- Ag2Ga2TeSe3 in C2, No. 5, temperature: 300: PET-MAD, anharmonic (SCPH), on a structure that the potential relaxed and DFT didn't σ^A (300 K, SCPH, MLIP, no zero-point motion) 0.28